formula, symmetry, case, theory, remark, result
Cd2Hg2ZnSe5, Cm, -1.5% biaxial strain in the (001) plane, LC-ωPBE, -, average volume per atom 26.2 Å3/atom
VPbO₂, R3̄m, -, HISS, -, softest optical mode frequency at q = 0 (negative if unstable) 30.81 cm-1
amorphous zirconium-cobalt alloy (65 at.% Zr and 35 at.% Co), -, -, DFT (r2SCAN), a learned potential made the glass, dens. 7.20 g/cm3
Sn₀.₉₂₉Hf₀.₀₇₁O₂, P4₂/mnm, substitutionally disordered alloy, DFT (r2SCAN), -, formation energy from the elements -2.00 eV/atom
ZrAuCuSn, Pmmm, -, PET-OMat-S (machine-learned potential), -, softest optical mode frequency at q = 0 (negative if unstable) 52.66 cm-1
AgSeF₆, Fm3̄m, -, DFT (r2SCAN), -, volume-normalised absorption cross-section of a small spherical particle in water over 400–700 nm 17 μm²/μm³; volume-normalised absorption cross-section of a small spherical particle in water over 700–1350 nm 22 μm²/μm³
AlN, P4332, -, DFT (r2SCAN), -, net magnetization 0.00 Bohr magnetons per atom
Ca3HgZn2Al10Te20, P1, "neutral Al vacancy, Al-rich", DFT (r2SCAN), -, E_f 0.45 eV
Fe2Te3S, Pm, -, DFT (r2SCAN), -, saturation magnetisation μ_0M_s 0.019 T; P(E_F) 3 %
o-silicon diphosphide, Pbam, "C dopant on a P site, 4h position, fractional coordinates 0.04, 0.88, 0.5, optimal growth conditions for forming this defect", r2SCAN+rVV10 with HSE06 band edges, -, ΔH_f (E_F = E_VBM + E_g/2) 1.72 eV
ScCd₂Sn, P4/mmm, -, DFT (r2SCAN), -, R at λ = 450 nm 53 %; R at λ = 550 nm 65 %; R at λ = 633 nm 67 %; R at λ = 650 nm 67 %
TaN₂ (tantalum dinitride), Pcca, -, DFT (r2SCAN), -, mass per unit volume 11.67 g/cm3; E_coh 6.11 eV/atom; density of states at the Fermi level 0.26 per eV per atom
BaCaAu2Ga2, P-3m1, -, DFT (r2SCAN), -, worst-axis resistivity scaling figure of merit ρ_0 × λ 98.7 ×10⁻¹⁶ Ω m²
3R-molybdenum sulfoselenide, -, "N dopant on a S site, under the most favorable growth conditions for the defect", r2SCAN+rVV10 with HSE06 band edges, -, ΔH_f (E_F = E_VBM + E_g/2) 1.15 eV
CrGeMoO6, P42nm, -, r2SCAN+U, -, avg. Bader vol. (Cr) 7.6 Å3; avg. Bader vol. (Ge) 6.1 Å3; avg. Bader vol. (Mo) 9.3 Å3; avg. Bader vol. (O) 11.4 Å3
YTiNi, P4/nmm, -, DFT (r2SCAN), -, volume-normalised absorption cross-section of a small spherical particle in water over 400–700 nm 14 μm²/μm³; volume-normalised absorption cross-section of a small spherical particle in water over 700–1350 nm 5.4 μm²/μm³